Computed values

## LaCuOTe (space group P4/nmm)
HSE06 results
volume: 21 Å³/atom

## Ba₂MgAl₂Sb₄ (space group C2/m)
r2SCAN+rVV10 results
volume: 31 Å³/atom